compound; space group; system; theory; remark; result
Rb2AgU3Se8; Cm; -; r²SCAN+rVV10; -; "size of the spin moment per uranium atom with spin-orbit interaction included 1.65 Bohr magnetons; total spin magnetic moment with spin-orbit coupling 4.70 μB per formula unit"
Ag2Au6Ga; Immm; -; DFT (r2SCAN); -; "L* (CIELAB colour) 87; CIE a* 0.00; b* 10; C* value in CIELAB color space 10"
TiFe₂Pt; P4/mmm; -; DFT (r2SCAN); -; "electronic density of states N(EF) with SO coupling 0.68 per eV per atom; E_coh with spin-orbit coupling 5.17 eV/atom"
MgCuSn; F-43m; (110) surface; DFT (r2SCAN); -; r2SCAN energy change on adsorption of NH₃ without dissociation -1.02 eV
UTcNi₂; P4/mmm; -; DFT (r2SCAN); -; electronic DOS at the Fermi energy 0.89 per eV per atom
Ca6CuSb2; P-62m; -; r²SCAN+rVV10; -; electronic DOS at the Fermi energy 0.13 per eV per atom
ScZrCu₂Sn₂; P3m1; -; DFT (r2SCAN); -; electronic density of states N(EF) with SO coupling 0.43 per eV per atom
V₂RuGa; Immm; -; DFT (r2SCAN); -; "ħω_p (intraband, unscreened) 3.62 eV; minimum unscreened ħω_p over polarizations 2.24 eV; energy of the lowest plasmon mode 19.89 eV; solar energy absorption of an opaque layer 41 %; luminous transmittance of a 10 nm thick film 15 %; energy width ΔE of the hyperbolic window 0.00 eV"
BiInSe3; R3m; -; r²SCAN+D3(BJ); -; lowest zone-center optical phonon frequency (negative if imaginary) 39.18 cm⁻¹
CaAg2F8; I422; -; DFT (r2SCAN); -; highest polar longitudinal optical phonon frequency 626 cm⁻¹
Ca₃Pd₇Ag₂; R-3m; -; DFT (r2SCAN); metallic, and in good metals electrons carry most of the heat; "bulk modulus divided by modulus of rigidity 2.79; longitudinal wave velocity 4.44 km s⁻¹; shear sound velocity 2.19 km s⁻¹; mean sound speed 2.46 km s⁻¹; characteristic Debye temperature Θ 275 K; κ_min 0.69 W/(m K)"
monoclinic Nb₂O₅(100)/tetragonal Sr₄P₂O(101) interface; -; -; r²SCAN+rVV10 with HSE06 band edges; -; "valence-band edge of Nb₂O₅ above that of Sr₄P₂O -3.34 eV; conduction-band edge of Nb₂O₅ above that of Sr₄P₂O -1.14 eV"